Calculated properties

When orthorhombic cesium potassium cobalt fluoride Cs2KCoF6 in Immm, #71 is calculated with r2SCAN+U, the u_rms(Co) along a at 298 K is 0.099 angstrom, the b-axis RMS displacement of Co at 298 K is 0.096 angstrom, the rms vibrational amplitude of cobalt in the c direction at 298 K is 0.094 angstrom, the u_rms(F) along a at 298 K is 0.152 angstrom, the b-axis RMS displacement of F at 298 K is 0.152 angstrom and the rms vibrational amplitude of fluorine in the c direction at 298 K is 0.144 angstrom.
When tetragonal Sr2CuO2F2 in I4/mmm, #139 is calculated with DFT (r2SCAN), the rms vibrational amplitude of fluorine in the c direction at 298 K is 0.101 angstrom and the root-mean-square displacement of fluorine perpendicular to the c axis at 298 K is 0.092 angstrom.